DFT results

At the r²SCAN level, ordered AuIn1.5Ga0.5 in P-4m2 shows a volume of 22.6 Å³/atom.

At the r²SCAN level, Na3Sr2PdO6 in C2/m shows a ρ × λ (worst axis) of 97.6 ×10⁻¹⁶ Ω m² and a current spin polarization of -100 %.

According to r²SCAN, the (110) surface of Co4SnSb12 in Im-3 (ending in half a plane of Co2Sb2 over 2 Sb) has a surface energy σ of 0.81 J m-2.

At the r2SCAN with HSE06 band edges level, a crystalline Re3Ni/amorphous ZrO2 stack, with 7 O/nm² at the interface (remark: a learned potential made the glass; doubtful) shows a p-type SBH of 2.842 eV.

According to r²SCAN, SrIn6Sn2 in P-3m1 has a number of electrons in occupied 5p states per Sn atom of 2.7 and an occupied Sn 5p band centre relative to E_F of -2.67 eV.

According to PBEsol, wolframite-type ScNbO4 in P2/c has a Voigt–Reuss–Hill shear modulus of 65.36 GPa, an E_VRH of 174.3 GPa, a VRH Poisson's ratio of 0.333, a polycrystalline P-wave velocity of 7.346 km s⁻¹ and a transverse acoustic velocity v_T in polycrystalline form of 3.673 km s⁻¹.

At the r²SCAN level, YGa4 in Imma shows a bandwidth of hyperbolic dispersion of 0.00 eV and an average interband contribution to Im(ε) in the 800–2500 nm range of 68.

At the OFR2 level, cobalt triphosphide (CoP3) in Im-3 shows a G_iso of 126 GPa, a Young's modulus of a randomly oriented polycrystal of 298 GPa, an isotropic Poisson's ratio of 0.187, an elastic stiffness c11 of 340 GPa, an elastic stiffness c12 of 68.2 GPa and an elastic stiffness c13 of 68.2 GPa.

According to DD-RSH-CAM, a vacant S site in magnesium sulfide (MgS) in R3m (3a (0, 0, 0.31)) (remark: further charges may be stable) has a charge-state transition level (+2/0) referenced to the VBM of 3.24 eV, a charge-state transition level (+2/0) under the CBM of 2.37 eV, an acceptor ionization energy (0/-1) of 5.22 eV and a charge-state transition level (0/-1) under the CBM of 0.38 eV.

At the r2SCAN+rVV10 with HSE06 band edges level, 4H SiC (11-20)/monoclinic Ta2O5 (100) shows a VBO (SiC relative to Ta2O5) of 2.05 eV and a CBO (SiC relative to Ta2O5) of 0.50 eV.

According to r2SCAN+rVV10 with HSE06 band edges, F-43m BeTe(110) on R-3m KLaS2(10-14) has a VBO (BeTe relative to KLaS2) of 0.88 eV and a CBO (BeTe relative to KLaS2) of -0.18 eV.

According to r2SCAN+rVV10, Ba2RhZnN in P4/mmm has a second-order elastic constant C11 of 100 GPa, a second-order elastic constant C12 of 19.4 GPa, a second-order elastic constant C13 of 28.5 GPa, a second-order elastic constant C33 of 246 GPa, a second-order elastic constant C44 of 22.4 GPa and a second-order elastic constant C66 of 10.5 GPa.